| Compound | Symmetry | Functional | Remark | Result |
|---|---|---|---|---|
| SnCaK<sub>2</sub>Se<sub>4</sub> | #121 | r2SCAN+rVV10 | - | n-type DOS effective mass 0.39 m_e; N<sub>C</sub> (300 K) 6.1e+18 cm⁻³; spacing of the two lowest CBs 1.67 eV; hole mass 1.4 m_e; hole density-of-states effective mass 2.1 m_e; VB effective density of states at 300 K 7.7e+19 cm⁻³ |
| ScNi<sub>2</sub> on top of BeTe (001) | - | r2SCAN with HSE06 band edges | this method failed its lab check | φ<sub>Bn</sub> 1.61 eV; φ<sub>Bp</sub> 0.80 eV |
| Sr2Cu6P5 | I4/mmm | PBEsol | - | bulk elastic modulus 105 GPa |
| CrCaTeO<sub>6</sub> | #163 | r2SCAN+rVV10 | - | bulk elastic modulus 118 GPa |
| V<sub>3</sub>Nb<sub>4</sub>FeSe<sub>20</sub> | #6 | r2SCAN+rVV10 | - | mean energy of the filled selenium 4p states measured from the Fermi level -3.54 eV |
| tetragonal HfSrO<sub>3</sub> | #140 | r²SCAN | - | n-type DOS effective mass 1.4 m_e; N<sub>C</sub> (300 K) 4e+19 cm⁻³; spacing of the two lowest CBs 0.00 eV; hole mass 2.4 m_e; hole density-of-states effective mass 8.9 m_e; VB effective density of states at 300 K 6.6e+20 cm⁻³ |
| ErWC2 | Pnma | r²SCAN | - | mass density 12.25 g cm⁻³; decomposition energy (negative if stable) -5 meV per atom; density of states at the Fermi level 0.28 per eV per atom |
| Ni<sub>14</sub>MoNb | #123 | r²SCAN | - | 4d-projected electron count per Nb site in the occupied bands 4.4; mean energy of the filled niobium 4d states measured from the Fermi level -3.66 eV; 4d-projected electron count per Mo site in the occupied bands 5.4; mean energy of the filled molybdenum 4d states measured from the Fermi level -3.62 eV; 3d-projected electron count per Ni site in the occupied bands 8.8; mean energy of the filled nickel 3d states measured from the Fermi level -2.18 eV |